Formula; Symmetry; System; Theory; Result
K3Mo10O30; C2/m; -; vdW-DF-cx; formation energy -2.08 eV/atom
K₃ReCl₂F₆; #12; -; DFT-r2SCAN; "hole effective density of states (Nv) at 300 K 1.3e+21 cm^-3; valence-band separation Ev1 − Ev2 within the VBM spin channel 0.00 eV; magnitude of the VBM offset between spin channels 1.11 eV"
PbLuCuSeS₂; #63; -; DFT-r2SCAN; "ΔE_hull 48 meV/atom; cohesive energy (E_coh) 4.46 eV/atom; crystal density 7.34 g/cm^3; energy of formation including the spin-orbit interaction -1.170 eV/atom"
BiMg₂VO₆; #62; -; r2SCAN0; calculated lowest direct bandgap 5.72 eV
SrScCoRuAg; P-1; -; DFT-r2SCAN; formation energy -0.27 eV/atom
Tb₂HfS₅; #62; -; DFT-r2SCAN; "K/μ 1.84; longitudinal sound velocity 4.89 km/s; transverse sound velocity 2.74 km/s; Debye-averaged speed of sound 3.05 km/s; ΘD 333 K; κL,min 0.78 W m⁻¹ K⁻¹"
Zn₄B₆O₁₃; #217; temperature: 300; Boltzmann equation in the hybrid HSE06; avg. phonon linewidth/frequency (300 K, BTE, HSE06) 0.80 %
Na₄CoAuO₅; #63; -; r2SCAN+U; "number of 3d electrons per cobalt atom in filled states 6.9; normalized first moment of the occupied Co 3d projected density of states about the VBM -3.84 eV; number of 5d electrons per gold atom in filled states 8.8; normalized first moment of the occupied Au 5d projected density of states about the VBM -4.03 eV; number of 2p electrons per oxygen atom in filled states 5.1; normalized first moment of the occupied O 2p projected density of states about the VBM -2.15 eV"